DFT results

- RbKAuSb (Ama2): HSE06 calculated electronic band gap 1.6 eV
- MgZn2P2 (P-3m1): ensemble Monte Carlo (on r2SCAN's valleys corrected by HSE06) (remark: with couplings borrowed from higher states) (v_peak − v_d(2E_peak))/v_peak for electrons 27 %, peak drift velocity v_p of electrons 1.33 10⁷ cm/s, E-field to attain 90% of max. electron velocity 69 kV/cm, electron mobility parallel to the electric field (Monte Carlo) 280 cm² V⁻¹ s⁻¹, electric field at peak electron drift velocity 98 kV/cm, mean electron energy ⟨E⟩ (F = 100 kV/cm) 0.267 eV
- Mn2FeCr3O8 (R-3m), 300 K: r2SCAN+U median free path of the heat carriers 150 nm, median group speed of heat-conducting phonon modes 3.6 km/s, median τ_ph (heat carriers) 38 ps
- MgCu8 (I4/mmm), at the lattice parameters of MgZn8: HSE06 density of states within about 0.2 eV of the Fermi energy 0.281 states/eV per atom
- Tl2Au2P2Se6 (C2/m): r2SCAN+rVV10 average phonon frequency of the Tl atoms 36 cm⁻¹, average phonon frequency of the Au atoms 73 cm⁻¹, average phonon frequency of the P atoms 372 cm⁻¹, average phonon frequency of the Se atoms 135 cm⁻¹
- Ca2RhPtZn (Imm2): r2SCAN bulk elastic modulus 85 GPa
- BaSrMgIn (F-43m): r2SCAN ΔH_f -0.3 eV per atom
- Sn2Te3 (P-3m1): optB88-vdW (remark: doubtful: it includes the strain energy of another functional's geometry) ΔH_f -0.2 eV per atom
- YbNi4P2 (P42/mnm): r2SCAN reflectance (λ = 450 nm) 45 %, reflectance (λ = 550 nm) 51 %, reflectance (λ = 633 nm) 54 %, reflectance (λ = 650 nm) 55 %
- Ce2Ni3Os (R-3m): r2SCAN average Ce Bader charge 1.15 e, average Ni Bader charge -0.43 e, average Os Bader charge -1.03 e
- Hf5N2 (C2/c), Hf and N on each other's sites, charge: 0: r2SCAN (remark: ends as another defect, in which an exchanged atom lies far from the site that it was given) E_f (close antisite pair) 8.49 eV
- Fr2PuO5 (P4/mmm): r2SCAN+rVV10 shifted to the HSE06 gap calculated onset–gap separation (E_onset − E_gap) 0.09 eV, optical absorption edge at 10 μm⁻¹ (direct transitions only) 3.37 eV, absorption coefficient at 589 nm from direct transitions 0.00 per μm, ideal solar cell efficiency for a 0.5 μm thick absorber with direct absorption only 9.1 %
- CaAg10Al2 (Fmmm): r2SCAN Im ε_inter at ħω = 0.5 eV 120, Im ε_inter at ħω = 0.75 eV 74, Im ε_inter at ħω = 1 eV 48, Im ε_inter at ħω = 1.25 eV 31, Im ε_inter at ħω = 1.5 eV 23, Im ε_inter at ħω = 2 eV 11
- YScPd2Ga2 (P-3m1): r2SCAN reflectance (λ = 450 nm) 43 %, reflectance (λ = 550 nm) 47 %, reflectance (λ = 633 nm) 53 %, reflectance (λ = 650 nm) 55 %
- Cu2Mg0.75Mn0.25SiSe4 (Pmn21), chemically disordered alloy: r2SCAN average nearest-neighbor distance d(Mg–Se) 2.59 Å, average nearest-neighbor distance d(Mn–Se) 2.55 Å
- Ca6ZnIn5 (Cmmm): r2SCAN spectral position of the reflectivity minimum 520 nm, reflectance R(λ_dip) 53 %
- ZrIrSb (F-43m), carriers: holes: a thermal average over PBEsol's bands (fitted to HSE06's, with spin-orbit coupling) valence-band conductivity effective mass based on HSE06 bands 0.579 m_0
- Li2Sr3Tl (P-3m1): r2SCAN interband ε_2 averaged over 800–2500 nm 25
- FeRhSbO6 (P-31c): r2SCAN+U NN Rh–O separation 1.99 Å, NN Sb–O separation 1.99 Å, NN Fe–O separation 2.06 Å
- (100) TiRhSi surface (Pnma), 9.3 Å slab: HSE06 (remark: doubtful: it includes the strain energy of another functional's geometry) E_surf 2.6 J m⁻²
- o-hafnium(IV) oxide (Pca21), Sr_Hf–Sr_Hf pair: r2SCAN E_bind ((Sr_Hf-Sr_Hf)^{0} formed from Sr_Hf^{0} + Sr_Hf^{0}, energy cost of separating the pair) 0.55 eV, E_bind ((Sr_Hf-Sr_Hf)^{-} formed from Sr_Hf^{-} + Sr_Hf^{0}, energy cost of separating the pair) 0.55 eV, E_bind ((Sr_Hf-Sr_Hf)^{2-} formed from Sr_Hf^{2-} + Sr_Hf^{0}, energy cost of separating the pair) 0.50 eV, E_bind ((Sr_Hf-Sr_Hf)^{4-} formed from Sr_Hf^{2-} + Sr_Hf^{2-}, energy cost of separating the pair) -0.55 eV
- wurtz-stannite Cu2CdSiSe4, conduction electrons: r2SCAN + SOC (remark: The undoped crystal's own electrons and holes change the coefficient by 10 μV/K or more up to 10¹⁸ per cm³ at 900 K, and the second set's often at heavier doping and lower temperature too. Those values hang on the gap, and on giving electrons and holes the same relaxation time. r2SCAN usually makes a gap too narrow. HSE06 gives these bands a gap of 1.53 eV) highest power factor normalised by the relaxation time at 300 K 1.3 ×10¹⁰ W/(m K² s), highest power factor normalised by the relaxation time at 600 K 3.7 ×10¹⁰ W/(m K² s), highest power factor normalised by the relaxation time at 900 K 7.0 ×10¹⁰ W/(m K² s)
- KGa2PaBr8 (P2/m): r2SCAN r2SCAN-calculated gap in the absence of spin-orbit effects 0.73 eV
- RhPt4Cu3 (I4/mmm): r2SCAN Fermi-level DOS including spin-orbit effects 0.60 per eV per atom, cohesive energy including spin-orbit coupling 4.81 eV per atom